Computed values

HSE06 run on Cl6CrIn2Sn (P-1) finished: maximum absolute site-projected moment within Cr spheres = 3.44 Bohr magnetons
optB86b-vdW run on ZrMo4VN6 (R3) (remark: doubtful: it includes the strain energy of another functional's geometry) finished: E_form = -0.80 eV atom⁻¹